According to MS-PBEl, PtMn2Ti (space group P4/mmm, no. 123) (moments aligned ↑↑↓↓) has a magnetic moment per atom of 0.00 μB per atom.
According to r2SCAN+rVV10, Y4SiSbSe2 (space group P2/m, no. 10) has a shear modulus G of 47.5 GPa, a Young modulus of 117 GPa, a Poisson ratio of 0.23, a density ρ of 5.36 g/cc, a bulk modulus (K) of 73.3 GPa and a universal anisotropy of 0.69.